MoWRu5Cu in Amm2 by PET-OMAD-S (machine-learned potential) -> unit cell volume (Z = 2) 217.5 Å³
WMo2SnSe8 in P-6m2 by GFN1-xTB (tight binding) (remark: doubtful: it relaxed to a cell whose proportions differ from the given one's by over 8%) -> unit cell volume 234.2 Å³, number of formula units Z 1, volume per atom 19.52 Å³
As1 Ca2 I1 in R-3m by HSE06 hybrid DFT -> unit cell volume (hexagonal axes, 12 atoms) 375.2 Å³
Au$_2$AgCu$_2$Ga$_2$ intermetallic in C2/m by r2SCAN meta-GGA -> unit cell volume (Z = 2) 212.5 Å³, volume per atom 15.18 Å³
Ag4SbBi in F-43m by r2SCAN+D3(BJ)-ATM -> unit cell volume (Z = 4) 501.6 Å³
scandium nitride Sc$_6$N in P-31m by DFT (PBEsol) -> unit cell volume (7 atoms) 144.0 Å³
C2 Ga1 Nb4 P1 in P-6m2 by r2SCAN meta-GGA -> unit cell volume (8 atoms) 112.7 Å³
Ba1 O6 Pb1 S1 in P312 by r2SCAN meta-GGA -> unit cell volume (Z = 1) 132.0 Å³
Ca$_2$PtIn intermetallic in Amm2 by r2SCAN meta-GGA -> unit cell volume (Z = 2) 214.2 Å³
La2PbSnO6 in R-3 by DFT-LDA -> unit cell volume (hexagonal axes, 30 atoms) 461.6 Å³
magnesium manganese selenide MgMn$_3$Se$_4$ in P-4m2 by DFT (PBEsol) -> unit cell volume (8 atoms) 190.7 Å³
cesium lithium arsenide Cs$_3$Li$_3$As$_2$ in P-3m1 by r2SCAN meta-GGA -> unit cell volume 284.7 Å³, number of atoms in the cell 8